Simulation summary

At the DFT-r2SCAN level, hexagonal ditantalum nitride (space group #162) (-0.75% biaxial strain parallel to (0001)) shows a relative change in the (0001) interplanar spacing of 0.682 %. According to DFT-PBEsol, CsCrTe2 (space group #160) (-0.5% biaxial strain parallel to (0001)) has a relative change in the (0001) interplanar spacing of 0.318 %. At the r²SCAN+D3(BJ) level, ordered W0.5Mo0.5S0.5SeTe0.5 (space group #156) (-1% biaxial strain parallel to (0001)) shows a relative change in the (0001) interplanar spacing of 0.433 %. According to DFT-r2SCAN, ordered AlP0.5As0.25Sb0.25 (space group #160) (-1.5% biaxial strain parallel to (0001)) has a relative change in the (0001) interplanar spacing of 0.745 %. According to DFT-r2SCAN, Zr4NiGaN2 (space group #187) (+1.5% biaxial strain parallel to (0001)) has a relative change in the (0001) interplanar spacing of -1.583 %.